Calculated properties

Q: What does HSE06 + spin-orbit coupling give for holes in orthorhombic Ba2CaN4W (Fddd, orthorhombic)?
A: The Seebeck coefficient at 900 K (doping 1e+18 per cm³) is 718 μV/K, the Seebeck coefficient at 900 K (doping 1e+19 per cm³) is 519 μV/K, the Seebeck coefficient at 900 K (doping 1e+20 per cm³) is 322 μV/K and the Seebeck coefficient at 900 K (doping 1e+21 per cm³) is 128 μV/K.